Calculated properties

compound, symmetry, system, method, result, experiment
ordered Sr0.5Ba0.5CuAs, P-3m1, -, HSE, lowest optical phonon at the zone centre (negative if imaginary) 77.84 cm⁻¹, -
SnIrTe4, C2/m, +4.5% uniaxial strain along [001], GGA-PBEsol, lowest optical phonon at the zone centre (negative if imaginary) 56.37 cm⁻¹, -
Cd3Mg4O7, I4/mmm, -, GGA-PBEsol, lowest optical phonon at the zone centre (negative if imaginary) 59.36 cm⁻¹; mean lattice thermal conductivity at 300 K 5.032 W/(m K); lattice thermal conductivity across the c axis at 300 K 5.769 W/(m K); mean lattice thermal conductivity at 300 K with a single isotope of each element 5.074 W/(m K), -
SnCuNb4, I422, -, GGA-PBEsol, lowest optical phonon at the zone centre (negative if imaginary) 89.39 cm⁻¹, -
Mg3Cd3S5Se, P3m1, -, GGA-PBEsol, lowest optical phonon at the zone centre (negative if imaginary) 29.30 cm⁻¹; mean electronic relative permittivity 5.196; mean lattice thermal conductivity at 300 K 8.629 W/(m K); lattice thermal conductivity across the c axis at 300 K 10.70 W/(m K); mean lattice thermal conductivity at 300 K with a single isotope of each element 8.960 W/(m K); long-wavelength refractive index (mean over directions) 2.279, -
GaAgZr2, P4/mmm, -, GGA-PBEsol, lowest optical phonon at the zone centre (negative if imaginary) 107.8 cm⁻¹, -
ZnRb2Cl4, I4/mmm, -, HSE, lowest optical phonon at the zone centre (negative if imaginary) 41.95 cm⁻¹, -
PtLaGe3, I4mm, -1.5% uniaxial strain along [001], HSE, lowest optical phonon at the zone centre (negative if imaginary) 78.96 cm⁻¹, -
NaBr, P42/mnm, -, r²SCAN, lowest optical phonon at the zone centre (negative if imaginary) 12.36 cm⁻¹; mean electronic relative permittivity 2.181; long-wavelength refractive index (mean over directions) 1.477; birefringence (extraordinary less ordinary index) -0.001, "NaBr (Fm-3m): refractive index = 1.642 (at 589 nm); NaBr (rocksalt, Fm-3m): electronic permittivity = 2.6 (long-wavelength electronic)"
TiVGe, I4/mmm, "+1% uniaxial strain along [100], other dimensions held", r²SCAN, lowest optical phonon at the zone centre (negative if imaginary) 132.2 cm⁻¹, -
PtPdZn8, P4/m, -, r²SCAN, lowest optical phonon at the zone centre (negative if imaginary) 89.01 cm⁻¹, -
V2BaAs2O11, R-3m, -, r2SCAN+D3(BJ), lowest optical phonon at the zone centre (negative if imaginary) -502.7 cm⁻¹, -
GaSc2P, R-3m, -, GGA-PBEsol, lowest optical phonon at the zone centre (negative if imaginary) 140.5 cm⁻¹; resistivity from phonons at 300 K (in the basal plane) 32.03 μΩ cm; resistivity from phonons at 300 K (along c) 37.01 μΩ cm; electron-phonon coupling constant λ 0.481; electrons' mean free path at 300 K 5.586 nm, -
SnCd4Se5, I4/mmm, +2% uniaxial strain along [110], r²SCAN, lowest optical phonon at the zone centre (negative if imaginary) 28.15 cm⁻¹, -
Sn2SSe3, C2, -, PET-OMat-S (machine-learned potential), lowest optical phonon at the zone centre (negative if imaginary) 34.13 cm⁻¹; mean lattice thermal conductivity at 300 K 0.982 W/(m K); mean lattice thermal conductivity at 300 K with a single isotope of each element 0.992 W/(m K), -
Mo2IrNi, Pmm2, -, HISS, lowest optical phonon at the zone centre (negative if imaginary) 81.17 cm⁻¹, -